First-principles data

We ran LDA on rhombohedral Cd4SSe3 (R3m, No. 160) and found that its unit cell volume (hexagonal axes) is 636.6 Å³, its number of formula units Z is 3 and its volume per atom is 26.53 Å³.

We ran r²SCAN on RuSe2 (P21/m) and found that its conventional cell volume (6 atoms) is 128.8 Å³.